compound	space group	functional	remark	magnetic moment [μB per atom]
Zr4TaWTc4C5	Pma2	PBEsol	-	0.00
Sc-Mg compound Sc$_2$Mg	I4/mmm, No. 139	r2SCAN	-	0.38
KCuHfF7	Cmcm	r2SCAN	-	0.00
RbBa$_5$Nb$_2$Te$_{10}$ (rubidium barium niobium telluride)	I422, No. 97	r2SCAN	the magnetic order is undecided	0.06